Simulation summary

When YScInGa (space group F-43m) is calculated with MACE-MPA-0 (machine-learned potential), the formation enthalpy is -0.5 eV per atom.

When Ca3Ni4Si4N3 (space group I4/mmm) is calculated with r2SCAN meta-GGA, the formation enthalpy is -0.9 eV per atom.

We ran r²SCAN+U on Na5LiCo2(CO3)2(PO4)2 (space group P1) and found that its formation enthalpy is -2.1 eV per atom.

When YAuNiGe2 (space group I-4m2) is calculated with r²SCAN+rVV10 (remark: doubtful: it includes the strain energy of another functional's geometry), the formation enthalpy is -0.6 eV per atom.

We ran r2SCAN meta-GGA on tetragonal CaY2Ga9 (space group P4/mmm) and found that its formation enthalpy is -0.5 eV per atom.

We ran DFT (PBEsol) on trigonal GaAl2AsSb2 (space group P3m1) and found that its formation enthalpy is -0.2 eV per atom.

We ran r²SCAN+rVV10 on Mo3WS4Se4 (space group P1) and found that its formation enthalpy is -0.9 eV per atom.

We ran r2SCAN meta-GGA on trigonal ZrSn2O6 (space group P-31m) and found that its formation enthalpy is -2.4 eV per atom.

We ran r²SCAN+rVV10 on KLi2AcBi2 (space group P-3m1) and found that its formation enthalpy is -0.8 eV per atom.

We ran r2SCAN meta-GGA on tetragonal BaPtPb3 (space group I4mm) and found that its formation enthalpy is -0.6 eV per atom.

We ran PET-MAD-S 1.6+D3(BJ) (machine-learned potential) on tetragonal KLi2VSe4 (space group I-42m) and found that its formation enthalpy is -1.1 eV per atom.

We ran r2SCAN meta-GGA on hexagonal Sr2Si3Al (space group P-6m2) and found that its formation enthalpy is -0.4 eV per atom.